band alignment in G0W0 (on r²SCAN's bands) run on monoclinic SrBiO3, (100) surface plane (remark: about 0.8 eV more on a face of like energy) finished: surface ionisation energy by G0W0 = 5.01 eV, surface electron affinity by G0W0 at the most stable face = 3.71 eV